DFT (r2SCAN) predicts that Y3CoAl3 (C2/m) has a bulk modulus B0 of 68 GPa.